* a-O₆₀Sn₂₀Zn₂₀, substitutional lithium impurity at the zinc site, mean across sites: r²SCAN (remark: the same calculation in HSE06 failed its lab check; a learned potential made the glass) acceptor ionization energy (0/-) 0.18 eV
* stetindite (cerium(IV) orthosilicate), substitutional aluminum impurity at the silicon site: r²SCAN with HSE06 band edges acceptor ionization energy (0/-) 0.44 eV, Ec − ε(0/-) 2.74 eV
* ordered Ba₁.₅Sr₁.₅SbN [P6₃/mmc], strontium vacancy: r²SCAN+rVV10 with HSE06 band edges (remark: further charges may be stable) acceptor ionization energy (0/-) 0.00 eV, Ec − ε(0/-) 1.34 eV, ε(-/2-) − Ev 0.02 eV, Ec − ε(-/2-) 1.33 eV
* monoclinic hafnium(IV) oxide, nitrogen–fluorine complex (N_O–Fᵢ): r²SCAN (remark: N_O–F_i(0) can rearrange into a lower defect; N_O–F_i can rearrange into a lower defect) ε(0/2-) − Ev 1.67 eV
* La₂MgGeO₆ [R-3], germanium vacancy: r²SCAN with HSE06 band edges (remark: further charges may be stable) ε(4+/3+) − Ev 0.66 eV, Ec − ε(4+/3+) 5.34 eV, ε(3+/2+) − Ev 1.10 eV, Ec − ε(3+/2+) 4.90 eV, ε(2+/0) − Ev 1.37 eV, Ec − ε(2+/0) 4.63 eV
* alpha-aluminum(III) oxide, fluorine–nitrogen complex (F_O–N_O): PBE0 ε(3+/2+) − Ev 1.05 eV, ε(2+/+) − Ev 1.34 eV, ε(+/0) − Ev 2.75 eV, ε(0/2-) − Ev 8.30 eV
* AgZn₂AlSe₄ [I-42m], selenium vacancy: DD-RSH-CAM ε(2+/0) − Ev 1.35 eV, Ec − ε(2+/0) 1.49 eV, acceptor ionization energy (0/-) 2.75 eV, Ec − ε(0/-) 0.08 eV
* ordered Mg₀.₄Cd₀.₆Te₀.₂S₀.₈ [I-4m2], tellurium vacancy: r²SCAN+rVV10 with HSE06 band edges ε(2+/0) − Ev 0.42 eV, Ec − ε(2+/0) 1.35 eV, acceptor ionization energy (0/-) 1.07 eV, Ec − ε(0/-) 0.70 eV, ε(-/2-) − Ev 1.47 eV, Ec − ε(-/2-) 0.30 eV